Computed values

Cd3SSe2 (Cm, #8) by Stillinger-Weber (force field) -> highest Gamma-point phonon wavenumber of the calculated cell 360.2 cm⁻¹
Y6Co4NiPd (I4/mmm, #139) by SevenNet-0 (machine-learned potential) -> highest Gamma-point phonon wavenumber of the calculated cell 187.4 cm⁻¹, formation energy referenced to the P4/mmm phases of Y3Co2Ni and Y3Co2Pd 0.053 meV atom⁻¹
Rb2ZrClI3Br2 (Cm, #8) by r2SCAN -> highest Gamma-point phonon wavenumber of the calculated cell 298.5 cm⁻¹
RbBrF (I4/mmm, #139) by r2SCAN -> highest Gamma-point phonon wavenumber of the calculated cell 288.4 cm⁻¹
W2Al2S7O (Imm2, #44) by r2SCAN -> highest Gamma-point phonon wavenumber of the calculated cell 817.0 cm⁻¹
Ti3GeO8 (Pmmm, #47) by PBEsol -> highest Gamma-point phonon wavenumber of the calculated cell 806.5 cm⁻¹
BaSrLaNbO6 (Cm, #8) by MACE-MPA-0 (machine-learned potential) -> highest Gamma-point phonon wavenumber of the calculated cell 714.4 cm⁻¹
Sc2TiIn3 (P4/mmm, #123) by PBEsol (remark: doubtful: the cells may be in different spin or electronic states, so their differences needn't come from the stated change) -> highest Gamma-point phonon wavenumber of the calculated cell 253.1 cm⁻¹
ZrNbAl4 (P6/mmm, #191) by SevenNet-0 (machine-learned potential) -> highest Gamma-point phonon wavenumber of the calculated cell 363.9 cm⁻¹
Rb3RhCl5F (Cm, #8) by PBEsol -> highest Gamma-point phonon wavenumber of the calculated cell 442.1 cm⁻¹
H2InBr5 (P1, #1) by r²SCAN+D3(BJ) -> highest Gamma-point phonon wavenumber of the calculated cell 2389 cm⁻¹
Sr4O2TeSe (Amm2, #38) by SevenNet-l3i5 (machine-learned potential) -> highest Gamma-point phonon wavenumber of the calculated cell 386.9 cm⁻¹
Mg4CuAu2Ge (C2/m) by PET-OMat-S (machine-learned potential) -> highest Gamma-point phonon wavenumber of the calculated cell 261.1 cm⁻¹, formation energy referenced to the R-3m phases of Mg4Au3Ge and Mg4Cu3Ge -2.357 meV atom⁻¹
RhAsSe (P213, #198) by PBEsol -> highest Gamma-point phonon wavenumber of the calculated cell 276.5 cm⁻¹
PtNiRu2 (P4/mmm, #123) by PET-OMat-S (machine-learned potential) -> highest Gamma-point phonon wavenumber of the calculated cell 232.3 cm⁻¹
Ag2Au2SeS (Pm) by r2SCAN -> highest Gamma-point phonon wavenumber of the calculated cell 315.1 cm⁻¹
AlCl3 (R-3c, #167) by PBEsol -> highest Gamma-point phonon wavenumber of the calculated cell 365.8 cm⁻¹
SnZrI6 (R-3, #148) by LDA -> highest Gamma-point phonon wavenumber of the calculated cell 169.1 cm⁻¹
Co4Ni2Pt3 (C2/m, #12) by r2SCAN (remark: doubtful: the result may have an error that comes from the set-up or the analysis) -> highest Gamma-point phonon wavenumber of the calculated cell 283.3 cm⁻¹
Ca8Zn3Ag (P422, #89) by r2SCAN (remark: doubtful: the k-mesh, or the interpolation on it, may be too coarse) -> highest Gamma-point phonon wavenumber of the calculated cell 178.2 cm⁻¹
BaAlInO4 (P63, #173) by MACE-MPA-0 (machine-learned potential) -> highest Gamma-point phonon wavenumber of the calculated cell 881.9 cm⁻¹
AgAuZnGeSe4 (I-4, #82) by PET-OMAD-S+D3(BJ) (machine-learned potential) -> highest Gamma-point phonon wavenumber of the calculated cell 259.9 cm⁻¹